Simulation summary

When Ba$_2$GdO$_4$ (I4/mmm, No. 139) is calculated with DFT-r2SCAN, the V$_{zz}$(Ba) is -8.90 ×10²¹ V/m², the (V$_{xx}$ − V$_{yy}$)/V$_{zz}$ at the Ba site is 0.00, the Ba quadrupolar coupling constant C$_Q$ (absolute value) is 50.8 MHz, the highest Ba NQR frequency is 25.4 MHz, the V$_{zz}$(Gd) is 7.28 ×10²¹ V/m² and the (V$_{xx}$ − V$_{yy}$)/V$_{zz}$ at the Gd site is 0.00.

When CdSn$_4$Se$_5$ (I4/mmm, No. 139) is calculated with PET-OMat-S (machine-learned potential), the VRH shear modulus G is 19.14 GPa, the E$_{VRH}$ is 50.15 GPa, the elastic modulus C$_{11}$ is 71.82 GPa, the elastic modulus C$_{12}$ is 44.39 GPa, the elastic modulus C$_{13}$ is 14.00 GPa and the elastic modulus C$_{33}$ is 107.5 GPa.

When Ca3Ir (Pnma) is calculated with DFT-r2SCAN, the plasma frequency is 2.40 eV, the rms Fermi velocity ⟨v_F²⟩^(1/2) is 3.87 ×10⁵ m/s, the bulk resistivity × electron mean free path is 34.7 ×10⁻¹⁶ Ω m², the minimum plasma frequency is 2.26 eV, the highest plasma frequency ω$_p$ in any direction is 2.56 eV and the resistivity × MFP along the best axis is 31.0 ×10⁻¹⁶ Ω m².

When V$_6$Au$_2$CN (P4/mmm, No. 123) is calculated with DFT-r2SCAN (remark: metallic, and in good metals electrons carry most of the heat), the Pugh's ductility index (B/G) is 1.47, the P-wave velocity V$_P$ is 6.25 km s⁻¹, the transverse elastic wave velocity v$_t$ is 3.74 km s⁻¹, the mean sound speed is 4.14 km s⁻¹, the Debye temperature is 526 K and the glass limit of κ$_{lat}$ is 1.4 W m-1 K-1.

When TlCuTc$_2$O$_8$ (C2/m, No. 12) is calculated with DFT-r2SCAN, the elastic constant C$_{11}$ is 36.1 GPa, the elastic constant C$_{12}$ is 17.8 GPa, the elastic constant C$_{13}$ is 8.8 GPa, the elastic constant C$_{22}$ is 66.5 GPa, the elastic constant C$_{23}$ is 26.4 GPa and the elastic constant C$_{33}$ is 35.8 GPa.

When LiZrNO (Pmmn, No. 59) is calculated with TPSSh, the computed band gap is 2.57 eV.

When CaZn$_5$Ga$_7$ (Imm2, No. 44) is calculated with DFT-r2SCAN, the shortest Zn–Zn distance is 2.63 Å, the d$_{NN}$(Zn–Ga) is 2.66 Å, the shortest Ga–Ga distance is 2.68 Å and the d$_{NN}$(Ca–Ga) is 3.21 Å.

When orthorhombic AlPd<sub>2</sub>Pr (Pnma, #62) is calculated with DFT-r2SCAN, the mean atoms-in-molecules (AIM) basin volume for Pr is 20.3 Å^3, the mean atoms-in-molecules (AIM) basin volume for Pd is 24.3 Å^3 and the mean atoms-in-molecules (AIM) basin volume for Al is 9.6 Å^3.

When P4/mmm CoPt(101) on I4/mcm TiSb2(112) is calculated with r2SCAN+rVV10, the W$_{sep}$ is 2.83 J/m², the shortest interfacial contact distance is 2.55 Å and the contact potential difference Φ(CoPt) − Φ(TiSb$_2$) is 0.46 eV.

We ran DFT-HSE06 on ScZrBi (P4/nmm, No. 129) and found that its D(E) averaged from about 0.2 eV below to about 0.2 eV above E$_F$ is 0.647 states/eV per atom, its VRH shear modulus G is 36.36 GPa, its E$_{VRH}$ is 95.35 GPa, its elastic modulus C$_{11}$ is 110.1 GPa, its elastic modulus C$_{12}$ is 69.73 GPa and its elastic modulus C$_{13}$ is 59.48 GPa.

We ran r2SCAN+rVV10 on P-62m CaAgP(0001) on Pnma SrZnO2(001), fit 3 and found that its W$_{sep}$ is 1.26 J/m², its shortest interfacial contact distance is 2.25 Å and its interface dipole Δ is -0.209 eV.

We ran rev-vdW-DF2 on TiTaNbMo$_3$ (Cmm2, No. 35) and found that its V/N is 16.3 Å^3/atom.

We ran r2SCAN+U on Li$_5$CoO$_4$ (Aea2, No. 41) and found that its elastic shear modulus is 54 GPa and its tensile modulus is 134 GPa.

We ran r2SCAN+U on SrVO(PO$_4$) (C2/c, No. 15) and found that its isochoric specific heat capacity (298 K) is 0.558 J/g·K.

We ran r2SCAN+D4 on La$_6$P$_2$Se$_3$S (C2, No. 5) and found that its computed band gap is 0.00 eV.

When Rb$_2$PdSe$_2$ (Immm, No. 71) is calculated with r2SCAN+D3(BJ), the relative permittivity ε$_r$ (electronic contribution, averaged over directions) is 5.666 and the polarization-averaged long-wavelength refractive index is 2.380.

When YCrMoO$_6$ (P$\bar{3}$1c, No. 163) is calculated with r2SCAN+U, the hydrostatic pressure coefficient of the energy gap is -9.5 meV/GPa, the computed band gap volume deformation potential is 1.50 eV, the computed a$_V$ (lowest direct gap) is 1.86 eV, the log-log slope of magnetic moment versus volume is 0.10 and the bulk modulus under hydrostatic loading is 159 GPa.

When Ni$_9$Ga$_2$Sb (P4/mmm, No. 123) is calculated with DFT-r2SCAN, the average net Bader charge per Ni atom is -0.14 e, the average net Bader charge per Ga atom is 0.45 e and the average net Bader charge per Sb atom is 0.37 e.

When VSe$_2$ (P6$_3$/mmc, No. 194) is calculated with r2SCAN+rVV10, the layer thickness z$_{max}$ − z$_{min}$ from atomic coordinates is 3.17 Å, the layer strain upon isolation from the bulk is -0.2 %, the bulk interlayer spacing is 6.38 Å and the closest atomic contact between neighboring layers is 3.75 Å.

We ran a device simulation on DFT inputs on pyrite-type GeO$_2$ (wavelength: 248, thickness: 2000, diameter: 50, bias: 3, gap: HSE06, bands: semilocal, electron mobility: 190) (remark: with an input set by hand) and found that its μ$_e$ in the photodiode is 190.0 cm²/Vs.

We ran DFT-r2SCAN on Pd$_3$BiSe (Imma, No. 74) and found that its number of electrons in occupied 4p states per Se atom is 4.4 and its centre of gravity of the occupied Se 4p states with respect to the Fermi energy is -4.63 eV.

When LiNiF$_4$ (P2$_1$/c, No. 14) is calculated with r2SCAN+U, the electron band mass is 6.30 m_e.

We ran PBE0 on B substituting for Si complexed with C substituting for N in Si$_2$N$_2$O (Cmc2$_1$, No. 36) (remark: B_Si–C_N(+2) has rearranged away from the named sites; the host may rearrange around B_Si–C_N(+2); B_Si–C_N can rearrange into a lower defect) and found that its (+2/0) charge transition level above the VBM is 1.43 eV.

We ran DFT (LDA) on La$_3$Co$_2$NiSn$_3$ (P$\bar{6}$2m, No. 189) and found that its E$_f$ is -0.56 eV per atom.

We ran DFT-r2SCAN on Si substituting for Al in BaAl (R$\bar{3}$m, No. 166) (1 in every 14 substituted) and found that its energy of substitution is -0.52 eV.

We ran DFT-HSE06 on Sr2MnScO6 (Fm-3m) and found that its computed band gap in one spin channel is 4.43 eV.

When N substituting for S in AgNiSbS$_3$ (P2$_1$2$_1$2$_1$, No. 19) (4a site at (0.16, 0.12, 0.91)) is calculated with DFT-HSE06, the (+1/-1) charge transition level above the VBM is 0.38 eV and the (+1/-1) charge transition level below the CBM is 1.34 eV.

We ran rVV10 on a sheet of Hf2S3Se (Pm) (2 layers) and found that its energy of cleavage is 0.39 J/m².

We ran PBEsol+DMFT on 1T-NbTe$_2$ (P$\bar{3}$m1, No. 164) (-1.5% [1$\bar{1}$00] uniaxial strain) and found that its highest long-lived on-site d-electron moment in the paramagnetic (PM) phase is 0.214 Bohr magnetons, its highest instantaneous on-site magnetic moment of the d electrons is 1.772 Bohr magnetons and its ratio of the quasiparticle effective mass to the band mass is 1.144.

When a ScSbO$_3$(10$\bar{1}$1) slab (R3m, No. 160) is calculated with DFT-r2SCAN, the surface energy σ is 0.70 J/m².

We ran r2SCAN+rVV10 on BaUTe$_4$ (C2/m, No. 12) (calculated at 300 K) and found that its force from third-order IFCs as % of that from second-order IFCs at classical thermal displacements is 20, its percentage share of four-phonon interactions in the scattering of heat-conducting phonons is 11 and its percentage of lattice thermal conductivity from wave-like tunnelling is 11.

Experiment gives RbCl (Fm-3m) a cohesive energy of 639 kJ/mol (heats of formation). Experiment gives RbCl (cubic, Fm-3m) a density of 2.76 g/cm³ (298 K). We ran r2SCAN+rVV10 on RbCl (Pm-3m) and found that its E_above_hull is 0.0 meV per atom, its cohesive energy is 3.35 eV per atom and its density is 3.42 g/cc.